When Sm2PdGa3 (space group No. 8) is calculated with r²SCAN, the shear modulus is 46 GPa and the Young's modulus is 116 GPa.

We ran rVV10 on a sheet of Cu2MoSe4 (space group I-42m) (3 layers) and found that its hole eff. mass (directional harmonic avg.) is 0.712 m_0.